SrBi6O20P4 (P-1, #2) (300 K) was studied in r²SCAN, where its frequency below which heat is carried in 100 nm grains (50%) equals 42 cm-1 and its frequency below which heat is carried in 100 nm grains (90%) equals 260 cm-1. TiNaCsO3 (Cmcm, #63) (600 K) was studied in r²SCAN, where its frequency below which heat is carried in 100 nm grains (50%) equals 104 cm-1 and its frequency below which heat is carried in 100 nm grains (90%) equals 497 cm-1. Within r2SCAN+rVV10, SrCaTe4 (P4/nbm) (at 300 K) is found to have a frequency below which heat is carried in 100 nm grains (50%) of 46 cm-1 and a frequency below which heat is carried in 100 nm grains (90%) of 85 cm-1. YLaS3 (P21/m, #11) (300 K) was studied in r²SCAN, where its frequency below which heat is carried in 100 nm grains (50%) equals 55 cm-1 and its frequency below which heat is carried in 100 nm grains (90%) equals 147 cm-1. Within r²SCAN, ZnBaOS (Cmcm, #63) (300 K) is found to have a frequency below which heat is carried in 100 nm grains (50%) of 61 cm-1 and a frequency below which heat is carried in 100 nm grains (90%) of 218 cm-1. Within r²SCAN, Al4GaAgS8 (P-42m, #111) (600 K) is found to have a frequency below which heat is carried in 100 nm grains (50%) of 104 cm-1 and a frequency below which heat is carried in 100 nm grains (90%) of 319 cm-1. Within r2SCAN+U, MoSiP3O11 (R-3c, #167) (600 K) is found to have a frequency below which heat is carried in 100 nm grains (50%) of 54 cm-1 and a frequency below which heat is carried in 100 nm grains (90%) of 278 cm-1. Within r2SCAN+rVV10, AlKH4P4O14 (P-1, #2) (300 K) is found to have a frequency below which heat is carried in 100 nm grains (50%) of 69 cm-1. Na2Co(SeO4)2·2H2O (P-1) (at 300 K) was studied in r2SCAN+U, where its frequency below which heat is carried in 100 nm grains (50%) equals 61 cm-1 and its frequency below which heat is carried in 100 nm grains (90%) equals 172 cm-1. orthoferrite FeTbO3 (300 K) was studied in r2SCAN+U, where its frequency below which heat is carried in 100 nm grains (50%) equals 77 cm-1 and its frequency below which heat is carried in 100 nm grains (90%) equals 290 cm-1. ZnLuPO (R-3m, #166) (300 K) was studied in r²SCAN, where its frequency below which heat is carried in 100 nm grains (50%) equals 75 cm-1 and its frequency below which heat is carried in 100 nm grains (90%) equals 141 cm-1. Within r²SCAN, Ba5Au2O8 (I4/mmm) (at 600 K) is found to have a frequency below which heat is carried in 100 nm grains (50%) of 65 cm-1 and a frequency below which heat is carried in 100 nm grains (90%) of 376 cm-1. SnNa2TeO6 (P21/c, #14) (300 K) was studied in r²SCAN, where its frequency below which heat is carried in 100 nm grains (50%) equals 97 cm-1 and its frequency below which heat is carried in 100 nm grains (90%) equals 268 cm-1. AlScSe3 (Pnma, #62) (600 K) was studied in r2SCAN+rVV10, where its frequency below which heat is carried in 100 nm grains (50%) equals 55 cm-1 and its frequency below which heat is carried in 100 nm grains (90%) equals 114 cm-1. Within r²SCAN, NbO(PO4) (P4/n) (at 300 K) is found to have a frequency below which heat is carried in 100 nm grains (50%) of 121 cm-1 and a frequency below which heat is carried in 100 nm grains (90%) of 414 cm-1. Within r²SCAN, Co5AgS8 (F-43m, #216) (600 K) is found to have a frequency below which heat is carried in 100 nm grains (50%) of 71 cm-1 and a frequency below which heat is carried in 100 nm grains (90%) of 207 cm-1.